DFT results

When Cu2ZnSiSe4 [I-42m] is calculated with HSE06 + spin-orbit coupling, the undoped Seebeck coefficient with scattering by density of states (900 K) is -836 μV/K.

When tetragonal MgCd₄O₅ [I4/m] is calculated with HSE06 + spin-orbit coupling, the undoped Seebeck coefficient with scattering by density of states (900 K) is -679 μV/K.